SrLu2Se4 (Pnma) by r2SCAN+rVV10 → EFG tensor eigenvalue V_zz for Sr -0.27 ×10²¹ V/m², Sr quadrupolar asymmetry parameter η_Q 0.10, magnitude of e²qQ/h at the Sr site 1.99 MHz, highest Sr NQR frequency 0.332 MHz
orthorhombic YMn₂C₂ (Fddd, #70) by r2SCAN → ħω_p (intraband, unscreened) 2.06 eV, lowest of the three principal unscreened plasma energies 1.92 eV, lowest plasmon excitation energy 11.47 eV, percentage of solar radiation absorbed by an opaque slab 50 %, luminous transmittance of a 10 nm thick film 31 %, width of the hyperbolic frequency range 0.00 eV
Er2(SO4)3 (Pbcn) by r2SCAN shifted to the HSE06 gap (remark: 4f levels left out) → absorption threshold for vertical transitions at α = 1 μm⁻¹ 8.13 eV, calculated absorption onset relative to the band gap 0.31 eV, absorption threshold for vertical transitions at α = 10 μm⁻¹ 8.26 eV, direct optical absorption coefficient α at λ = 589 nm 0.00 per μm, photovoltaic efficiency limit of a 0.5 μm film from direct optical transitions 0.0 %
P-3m1 ZrTe2(0001) on Pnma TlF3(101) by r2SCAN+rVV10 with HSE06 band edges (remark: this method failed a lab check: a barrier's change between two metals on one substrate) → φ_Bn -0.24 eV, φ_Bp 3.48 eV